First-principles data

When FeNiO₂ (No. 12) is calculated with PBE, the conventional cell volume is 76.74 Å³, the number of formula units Z is 2 and the volume per atom is 9.593 Å³.
When Fe₄HfPd (No. 216) is calculated with MACE-MPA-0 (machine-learned potential), the conventional cell volume is 329.2 Å³, the number of atoms in the cell is 24 and the volume per atom is 13.72 Å³.
We ran vdW-DF-cx on ClSbTa (No. 156) and found that its conventional cell volume is 65.78 Å³, its number of formula units Z is 1 and its volume per atom is 21.93 Å³.
When MnS₄ScZn (No. 74) is calculated with r²SCAN, the conventional cell volume is 546.8 Å³ and the number of formula units Z is 4.
We ran rev-vdW-DF2 on S₂Se₂SnW (No. 187) and found that its conventional cell volume (Z = 1) is 130.5 Å³.
We ran LDA on MgGeN2 (P3m1) and found that its conventional cell volume (Z = 1) is 46.72 Å³.
When Al₃NiZr (No. 11) is calculated with r²SCAN, the conventional cell volume is 158.1 Å³ and the number of formula units Z is 2.
We ran HSE06 on Li₈O₈SiSn (No. 38) and found that its conventional cell volume is 349.5 Å³, its number of formula units Z is 2 and its volume per atom is 9.708 Å³.
When Li₁₂Mg₅S₁₅Zn₄ (No. 44) is calculated with r²SCAN, the conventional cell volume (72 atoms) is 1313 Å³.
We ran MACE-MPA-0 (machine-learned potential) on rock-salt BaO (No. 225) and found that its conventional cell volume is 174.8 Å³ and its number of formula units Z is 4.
We ran r2SCAN+rVV10 on oxammite ((NH₄)₂C₂O₄·H₂O) and found that its conventional cell volume (Z = 2) is 296.8 Å³ and its volume per atom is 7.810 Å³.
We ran optB86b-vdW on Bi₂Ca₅O₂ (No. 123) and found that its conventional cell volume is 214.2 Å³ and its number of atoms in the cell is 9.
When BiO₄Sc (No. 65) is calculated with PBEsol, the conventional cell volume is 154.3 Å³ and the number of atoms in the cell is 12.
When Co₂ILa₂ (No. 187) is calculated with PBEsol, the conventional cell volume (5 atoms) is 120.8 Å³.
When FeSn₃Sr (No. 107) is calculated with r²SCAN, the conventional cell volume (Z = 2) is 257.6 Å³.
We ran r2SCAN+U on CaCrO4 (I41/amd) and found that its conventional cell volume is 326.9 Å³, its number of formula units Z is 4 and its volume per atom is 13.62 Å³.
When beta-MoB (Cmcm) is calculated with r²SCAN, the conventional cell volume (Z = 4) is 82.48 Å³.
When LiRuPdIn (F-43m) is calculated with PBEsol, the conventional cell volume (16 atoms) is 237.8 Å³ and the volume per atom is 14.86 Å³.
We ran r2SCAN+rVV10 on AlNa₃Sb₄Sr₃ (No. 186) and found that its conventional cell volume (22 atoms) is 711.5 Å³.
We ran HSE06 on Ag3As (Pm-3m) and found that its conventional cell volume is 124.4 Å³, its number of formula units Z is 1 and its volume per atom is 31.10 Å³.
When Mo₃S₄Se₂ (No. 8) is calculated with PET-OMat-S+D3(BJ) (machine-learned potential), the conventional cell volume (18 atoms) is 325.9 Å³.
We ran EAM (force field) on Al₄CoCuTi₂ (No. 166) and found that its conventional cell volume (hexagonal axes) is 385.3 Å³, its number of atoms in the cell is 24 and its volume per atom is 16.05 Å³.
When LaLiSn₂ (No. 11) is calculated with r²SCAN, the conventional cell volume (Z = 2) is 203.1 Å³.
We ran r²SCAN on ordered Na₀.₅K₀.₅H (No. 160) and found that its conventional cell volume (hexagonal axes) is 218.1 Å³, its number of atoms in the cell is 12 and its volume per atom is 18.17 Å³.
We ran r²SCAN on Mn3CoSi (P213) and found that its conventional cell volume is 247.6 Å³ and its number of formula units Z is 4.
We ran PET-OMat (a learned potential that was trained on PBE), at its own relaxed structure and not DFT's on AuI (No. 138) and found that its conventional cell volume is 314.3 Å³, its number of formula units Z is 4 and its volume per atom is 39.29 Å³.
When Tl5I3Br2 (C2/m) is calculated with r2SCAN+rVV10, the conventional cell volume is 786.0 Å³ and the number of atoms in the cell is 20.
When HfNI (R-3m) is calculated with r2SCAN+D4, the conventional cell volume (hexagonal axes, Z = 6) is 376.2 Å³.
We ran PBEsol on AgAlSnTe2S2 (C2) and found that its conventional cell volume is 386.7 Å³, its number of formula units Z is 2 and its volume per atom is 27.62 Å³.
When Cd₃Se₄Sn (No. 121) is calculated with r2SCAN0, the conventional cell volume is 491.4 Å³ and the number of atoms in the cell is 16.
We ran PET-MAD-S 1.6 (machine-learned potential) on GeSi₁₁ (No. 8) and found that its conventional cell volume (24 atoms) is 488.8 Å³.
When ClNaO₂ (No. 15) is calculated with PBEsol, the conventional cell volume (Z = 4) is 238.8 Å³.